Computed values

C13H12O2S2 (No. 2) | r2SCAN+rVV10 | unit cell volume: 584.1 Å³ | number of atoms in the cell: 58
ScBi3S6 (No. 148) | r2SCAN+rVV10 | volume of the conventional unit cell (hexagonal axes, 60 atoms): 1563 Å³
NiMn3C (No. 115) | GGA-PBE | unit cell volume: 55.75 Å³ | number of atoms in the cell: 5
Nb3Sc6C8 (No. 162) | GGA-PBEsol | unit cell volume (17 atoms): 212.7 Å³